Computed values

We ran PBEsol on monoclinic AgGa₂S₃I [#8] and found that its volume of the unit cell is 337.3 Å³ and its number of atoms in the cell is 14.

When alpha-PbO2-type GeO2 [Pbcn] is calculated with SevenNet-0 (machine-learned potential), the volume of the conventional unit cell is 114.1 Å³, the number of atoms in the cell is 12 and the volume per atom is 9.512 Å³.

When hexagonal TiCo₃B₂ (titanium cobalt boride) [#191] is calculated with HSE06 (remark: doubtful), the volume of the conventional unit cell (6 atoms) is 57.37 Å³.

We ran PBEsol on orthorhombic ZnIn₂ intermetallic [#65] and found that its conventional cell volume (Z = 4) is 262.4 Å³.